First-principles data

Within r2SCAN+rVV10, hexagonal CsSb4O6Cl [P6/mmm] is found to have a volume of the conventional unit cell of 271.7 Å³ and a number of formula units Z of 1.